Simulation summary

According to PBEsol, cubic NiIrNb6 in Pm-3 has a K0 of 219 GPa. According to r2SCAN+rVV10, Ta3NbS8 in R-3m has a K0 of 47 GPa. At the LDA level, TiGeSi in C2/c shows a K0 of 146 GPa. At the PET-OMAD-S+D3(BJ) (machine-learned potential) level, tetragonal Al2GaIn3Sb6 in P-4m2 shows a K0 of 50 GPa. At the PBEsol level, hexagonal ZnCsSb in P-6m2 shows a K0 of 27 GPa. According to r2SCAN, tetragonal Sn6InBiTe8 in P4/mmm has a K0 of 42 GPa. According to r2SCAN, tetragonal In3MgCa in I-4m2 has a K0 of 44 GPa. According to r2SCAN, tetragonal Fe3CrTi4 in P4/mmm has a K0 of 178 GPa. According to PBEsol, cubic ordered Hf0.5Ti0.5Ir3 in Fm-3m has a K0 of 315 GPa. At the PBEsol level, GaAl5As6 in Pmm2 shows a K0 of 72 GPa. According to r2SCAN, monoclinic TiYLaO5 in P21/m has a K0 of 123 GPa. At the r2SCAN+rVV10 level, La2PdPtSb2 in P3m1 shows a K0 of 92 GPa.